DFT results

| formula | method | remark | calculated Tauc gap [eV] | refractive index at 633 nm |
|---|---|---|---|---|
| amorphous Si86Zr14 oxynitride with 66% N | r2SCAN with HSE06's shift | a learned potential made the glass | 3.670 | 1.987 |